DFT results

## Zr5Bi3As in P63/mcm
MACE-MPA-0 (machine-learned potential) results
unit cell volume (18 atoms): 402.9 Å³

## tetragonal Cs₄PtAu₂ in I-42d, #122
r²SCAN results
unit cell volume (Z = 4): 1175 Å³
volume per atom: 41.96 Å³

## monoclinic Hf₂ZrPd₄As₄ in Pm, #6
r²SCAN results
unit cell volume (11 atoms): 198.3 Å³

## orthorhombic In₃GaP₄ in Pmmm, #47
PBEsol results
cell volume V (8 atoms): 159.5 Å³

## C12H16BrFN2Pd in P-1
r2SCAN+rVV10 results
unit cell volume (66 atoms): 666.6 Å³

## BiAsOS2 in P4/nmm
r2SCAN+D3(BJ) results
cell volume V: 188.6 Å³
number of atoms in the cell: 10

## rhombohedral IrRhNi₂Al₄ in R-3m, #166
HSE06 results
cell volume V (hexagonal axes): 303.8 Å³
number of atoms in the cell: 24

## cubic tricopper germanide in Pm-3m, #221
r²SCAN results
unit cell volume (4 atoms): 49.50 Å³

## hexagonal Ca₂Co₃Ni₃B₄ in P6/mmm, #191
r²SCAN results
volume of the conventional unit cell: 129.1 Å³
number of formula units Z: 1

## Zn3TiO5 in Pmn21
r²SCAN results
unit cell volume: 397.4 Å³
number of formula units Z: 4

## orthorhombic germanium monotelluride in Pnma, #62
PET-OMat-S (machine-learned potential) results
cell volume V: 234.8 Å³
number of formula units Z: 4

## trigonal CsCu₃O₂ in P-3m1, #164
r²SCAN results
volume of the unit cell (6 atoms): 126.2 Å³

## orthorhombic SrAu₂Al in Cmcm, #63
PET-OMat-S (machine-learned potential) results
conventional cell volume: 389.7 Å³
number of atoms in the cell: 16

## tetragonal Al₂Co in I4₁/amd, #141
r²SCAN results
cell volume V (12 atoms): 163.8 Å³
volume per atom: 13.65 Å³

## cubic Ba₂NiSbO₆ in Fm-3m, #225
TM results
volume of the conventional unit cell: 517.0 Å³
number of atoms in the cell: 40

## triclinic Ca₇Y₅Os₄O₂₄ in P1, #1
r2SCANh results
volume of the conventional unit cell (40 atoms): 509.6 Å³

## trigonal ZnIn₆GeN₈ in P3m1, #156
PBE results
cell volume (16 atoms): 237.6 Å³
volume per atom: 14.85 Å³

## trigonal Sn₃SiC₂ in P3m1, #156
rVV10 results
unit-cell volume: 118.7 Å³
number of formula units Z: 1

## hexagonal YIr₆Ge₃Si in P-6m2, #187
r²SCAN results
cell volume V: 169.1 Å³
number of atoms in the cell: 11
volume per atom: 15.37 Å³

## HfTi3NbN5 in Imm2
r²SCAN results
volume of the unit cell: 204.7 Å³
number of formula units Z: 2

## rhombohedral KLiCa₂Cl₆ in R3, #146
r2SCAN+rVV10 results
volume of the unit cell (hexagonal axes, 30 atoms): 791.4 Å³
volume per atom: 26.38 Å³

## NaCl-type barium sulphide
PBE results
unit cell volume: 269.1 Å³
number of formula units Z: 4
volume per atom: 33.64 Å³

## 3R-WS2 in R3m
r2SCAN+D3(BJ) results
conventional cell volume (hexagonal axes): 161.7 Å³
number of atoms in the cell: 9
volume per atom: 17.97 Å³

## hexagonal Nb₄B₂SnO in P-6m2, #187
MACE-MPA-0 (machine-learned potential) results
volume of the unit cell (8 atoms): 112.2 Å³